Simulation summary

DFT (r2SCAN) run on orthorhombic TbBS₃ (Pna2₁, no. 33) (remark: signs depend on the cell's orientation) finished: Pockels coefficient (r42) = -3.18 pm/V, Pockels coefficient (r23) = -2.89 pm/V, Pockels coefficient (r33) = 1.76 pm/V, Pockels coefficient (r13) = 0.19 pm/V, Pockels coefficient (r51) = 0.03 pm/V